DFT results

According to PBEsol, wurtz-stannite Cu2FeSiS4 (spins 90° spiral) has an average distance from each atom to its closest neighbor of 2.192 Å.
According to PBEsol, the magnesium nickel oxide MgNi2O3 [Cmmm] (on the lattice of MgCu2O3) has an average distance from each atom to its closest neighbor of 1.921 Å and a mean distance between the nickel site and the 4 closest atoms of 1.902 Å.
At the r2SCAN level, the (10-10) surface of In2GaN3 [P-3m1] (5.5 Å film) shows an average distance from each atom to its closest neighbor of 2.090 Å, an extent of the slab's atomic coordinates along the surface normal of 4.460 Å and a shortest interatomic distance of 1.961 Å.
At the HSE06+D3 level, C6H4F8N2O6 [P-1] (-1.5% uniaxial strain along [100], other dimensions held) shows an average distance from each atom to its closest neighbor of 1.260 Å, a smallest first-neighbour distance of oxygen of 1.199 Å and a distance from oxygen to the furthest atom in its first coordination sphere of 1.424 Å.
According to r2SCAN, the vanadium boride V3B4 [Immm] (+1.5% shear strain between [001] and [010]) has an average distance from each atom to its closest neighbor of 1.948 Å, a smallest first-neighbour distance of vanadium of 2.197 Å and a distance from vanadium to the furthest atom in its first coordination sphere of 2.366 Å.
At the r2SCAN level, the yttrium tungsten copper oxide YW4Cu3O12 [Im-3] (on the lattice of YCr4Cu3O12) shows an average distance from each atom to its closest neighbor of 1.952 Å and a mean distance between the tungsten site and the 6 closest atoms of 1.919 Å.
At the r2SCAN level, the (110) face of Sc-Zr-Rh compound Sc5ZrRh4 [P4/mmm] (6.8 Å film) shows an average distance from each atom to its closest neighbor of 2.711 Å, an extent of the slab's atomic coordinates along the surface normal of 4.674 Å and a shortest interatomic distance of 2.584 Å.
According to r2SCAN, the lanthanum yttrium aluminum oxide La2YAlO6 [I4/m] (on the lattice of La2ScAlO6) has an average distance from each atom to its closest neighbor of 2.000 Å and a mean distance between the yttrium site and the 6 closest atoms of 2.147 Å.
At the r2SCAN level, the (010) face of Pd-In compound PdIn2 [Fddd] (9.8 Å film) shows an average distance from each atom to its closest neighbor of 2.709 Å, an extent of the slab's atomic coordinates along the surface normal of 9.161 Å and a shortest interatomic distance of 2.626 Å.
According to r2SCAN, the (101) surface of SrNi4Ga2 [I4/mcm] (5.2 Å film) has an average distance from each atom to its closest neighbor of 2.443 Å, an extent of the slab's atomic coordinates along the surface normal of 4.429 Å and a shortest interatomic distance of 2.293 Å.
At the r2SCAN level, the Ba-Y-Ag compound BaYAg4 [F-43m] (on the lattice of BaYPt4) shows an average distance from each atom to its closest neighbor of 2.910 Å and a mean distance between the silver site and the 6 closest atoms of 2.764 Å.
At the HSE06 level, a Cd3STe2(11-20) slab [P3m1] (6.6 Å film) shows an average distance from each atom to its closest neighbor of 2.644 Å, an extent of the slab's atomic coordinates along the surface normal of 5.069 Å and a shortest interatomic distance of 2.470 Å.
At the PBEsol level, the La-Pt-Ni-In compound LaPtNiIn2 [P4/nmm] (on the lattice of LaPtPdIn2) shows an average distance from each atom to its closest neighbor of 2.788 Å and a mean distance between the nickel site and the 4 closest atoms of 2.563 Å.
At the r2SCAN level, the (100) face of Hf-Co-Ga compound HfCo2Ga5 [I4/mmm] (3.9 Å film) shows an average distance from each atom to its closest neighbor of 2.543 Å, an extent of the slab's atomic coordinates along the surface normal of 2.420 Å and a shortest interatomic distance of 2.448 Å.
At the r2SCAN+rVV10 level, a two-dimensional structure of Pb5S2I6 [C2/m] (3 layers) shows an average distance from each atom to its closest neighbor of 2.995 Å, a geometric thickness (center to center of the outermost atoms) of 20.14 Å and an average interlayer distance d of 6.756 Å.
At the r2SCAN level, Y2Co4AlGa3 [Amm2] (on the lattice of Y2Rh4AlGa3) shows an average distance from each atom to its closest neighbor of 2.548 Å and a mean distance between the cobalt site and the 4 closest atoms of 2.379 Å.
At the HSE06 level, the strontium ruthenium zinc hydride SrRuZnH6 [R3m] (on the lattice of SrRuCdH6) shows an average distance from each atom to its closest neighbor of 1.809 Å and a mean distance between the zinc site and the 9 closest atoms of 2.384 Å.
According to r2SCAN, a Hg3STe2(100) slab [I-4m2] (6.7 Å film) has an average distance from each atom to its closest neighbor of 2.675 Å, an extent of the slab's atomic coordinates along the surface normal of 5.124 Å and a shortest interatomic distance of 2.524 Å.
At the r2SCAN level, B1 TaC (+1.6% biaxial strain in the (001) plane, other dimensions held) shows an average distance from each atom to its closest neighbor of 2.234 Å, a smallest first-neighbour distance of carbon of 2.234 Å and a distance from carbon to the furthest atom in its first coordination sphere of 2.270 Å.
According to r2SCAN, Sr2Ir4InGe3 [P-4m2] (on the lattice of Ca2Ir4InGe3) has an average distance from each atom to its closest neighbor of 2.639 Å and a mean distance between the strontium site and the 16 closest atoms of 3.298 Å.
According to r2SCAN, the sodium selenide NaSe [P6_3/mmc] (on the lattice of NaS) has an average distance from each atom to its closest neighbor of 2.764 Å and a mean first-shell distance at the Se site of 2.677 Å.
According to rev-vdW-DF2, a two-dimensional structure of ordered W0.5Mo0.5S1.5Se0.5 [Pm] (1 layer) has an average distance from each atom to its closest neighbor of 2.428 Å, a geometric thickness (center to center of the outermost atoms) of 3.301 Å, an a-axis lattice constant of 3.202 Å and a b-axis lattice constant of 5.537 Å.
At the HSE06 level, the (100) face of potassium lithium scandium chloride K2LiScCl6 [I4/m] (10.3 Å film) shows an average distance from each atom to its closest neighbor of 2.533 Å, an extent of the slab's atomic coordinates along the surface normal of 10.00 Å and a shortest interatomic distance of 2.215 Å.
At the PBEsol level, the (100) face of Fe-Co-Pd-Ni compound Fe4CoPdNi2 [I4mm] (7.2 Å film) shows an average distance from each atom to its closest neighbor of 2.428 Å, an extent of the slab's atomic coordinates along the surface normal of 5.685 Å and a shortest interatomic distance of 2.374 Å.